First-principles data

r²SCAN run on rhombohedral CaCo2Zn (R3m, #160) finished: average QTAIM atomic volume of Ca = 15.0 Å^3, average QTAIM atomic volume of Co = 18.9 Å^3, average QTAIM atomic volume of Zn = 19.1 Å^3
r²SCAN+U run on tetragonal SrCoF4 (I41/a, #88) finished: average QTAIM atomic volume of Sr = 15.9 Å^3, average QTAIM atomic volume of Co = 10.8 Å^3, average QTAIM atomic volume of F = 14.8 Å^3
r²SCAN+rVV10 run on tetragonal AgScTe2 (P-421m, #113) finished: average QTAIM atomic volume of Ag = 21.6 Å^3, average QTAIM atomic volume of Sc = 12.0 Å^3, average QTAIM atomic volume of Te = 36.0 Å^3
r²SCAN run on monoclinic MnFe2 (C2/m, #12) finished: average QTAIM atomic volume of Mn = 11.9 Å^3, average QTAIM atomic volume of Fe = 12.5 Å^3